When the (001) surface plane of RaAg$_{2}$SiSe$_{4}$ (I222) (t$_{film}$ = 8.4 Å) is calculated with PET-MAD-S 1.6 (machine-learned potential) (remark: doubtful), the specific surface energy is 0.3 J m⁻².

When tantalum nitride (TaN$_{2}$) (C2/m) is calculated with r²SCAN, the density ρ is 7.78 g/cm^3, the E$_{hull}$ (compound itself excluded from the hull) is 56 meV/atom and the cohesive energy E$_{c}$ is 6.92 eV per atom.